DFT results

[r²SCAN] Cu3Ge15O26 (space group P1): formation energy from the elements = -1.51 eV/atom
[GGA-PBEsol] ClCs2Cu (space group Cmcm), on the lattice of Cs2AgCl: calculated E_gap = 0.00 eV